Calculated properties

monoclinic I2 O2 Pb2 Sr1 (C2/m), under biaxial strain of +2% in the (001) plane / r2SCAN+rVV10 / lowest Γ-point phonon frequency excluding acoustic modes (imaginary reported as negative): 37.05 cm^-1
triclinic Ga2 S1 Se1 Te2 Zn1 (P1), biaxially strained by -3% in the (100) plane, cell otherwise fixed / PBEsol / lowest Γ-point phonon frequency excluding acoustic modes (imaginary reported as negative): 65.67 cm^-1 / average high-frequency dielectric constant: 9.595 / static refractive index n(0) averaged over directions: 3.098
tetragonal Ge2 Hf1 Pd1 (P4/mmm) / r2SCAN / lowest Γ-point phonon frequency excluding acoustic modes (imaginary reported as negative): 55.31 cm^-1
tetragonal In1 Pt2 Sn1 (P4/mmm) / PBEsol / lowest Γ-point phonon frequency excluding acoustic modes (imaginary reported as negative): 18.84 cm^-1